Simulation summary

Mg6Zn5Ga [Cmmm] by r²SCAN -> reflectance (450 nm) 76 %, reflectance (550 nm) 76 %, reflectance (633 nm) 90 %, reflectance (650 nm) 91 %
BiGa2S4 [P4/nnc], As on S's site, in the growth that favours it most by r2SCAN with HSE06 band edges -> formation energy with Fermi level in mid gap 0.65 eV
C32H30Si2 [#2] by HSE -> theoretical least direct gap 1.01 eV, theoretical band gap with spin-orbit coupling 0.91 eV
C24H10Cl4N2 [#15] by r2SCAN+rVV10 -> field gradient Vzz (N) -8.24 ×10²¹ V/m², field gradient's asymmetry (N) 0.16, quadrupole coupling size (N) 4.07 MHz, highest NQR line (N) 3.22 MHz
CrGeON [#129] by r2SCAN + spin-orbit coupling -> orbital moments (spins along c, Cr) 0.000 μB
In5P4As [#82], neutral In vacancy (next to 1 As and 3 P), 30-atom cell by HLE17 -> largest spin moment on one atom 0.407 μB
SnNb5Se8 [#12] by r²SCAN -> band centre from the Fermi level (filled shells, Se 4p) -4.07 eV
Be(0001)/OsB2(110) stack by r2SCAN+rVV10 -> work of separation 3.70 J/m², work of adhesion (at most twice the metal's surface energy) 3.70 J/m², contact angle 31 degrees, spacing 1.55 Å
BaPt2Zn3 [#191] by HSE -> formation energy -0.63 eV per atom
InBi3STe5 [Cm] by r2SCAN+rVV10 -> hole mass (harmonic mean over directions) 0.706 m_e, shear modulus (Hill average) 14.85 GPa, Young's modulus (Hill average) 36.88 GPa, Poisson's ratio (Hill average) 0.242
Cs3NdMo3O12 [#62] by HSE (remark: 4f levels left out) -> theoretical least direct gap 5.27 eV
C16H12AgClN2O4S [P-1] by r2SCAN+rVV10 -> bulk over shear modulus 3.12, longitudinal sound speed 3.13 km/s, transverse sound speed 1.49 km/s, mean sound speed 1.67 km/s, Debye temperature 225 K, minimum lattice thermal conductivity 0.70 W/(m K)